Computed values

crystal & space group & case & method & result \\
\hline
MgInBr2Cl & P4/mmm & +2% uniaxial strain along [110] & SevenNet-0 (machine-learned potential) & volume 28.8 Å³/atom \\
SrPdP & I41md & - & SG4 & theoretical band gap 0.00 eV \\
BiIn$_{3}$S$_{4}$ & Cc & - & r2SCAN and r2SCAN+rVV10 & static dielectric constant 17.6 \\
Y$_{2}$Zn$_{16}$In & R3m & - & DFT (r2SCAN) & unscreened plasma energy of free electrons 4.42 eV; least unscreened plasma energy over polarisations 4.24 eV; lowest plasmon 12.78 eV; sunlight absorbed by an opaque piece 35 %; daylight through a 10 nm film 11 %; width of hyperbolic range 0.00 eV \\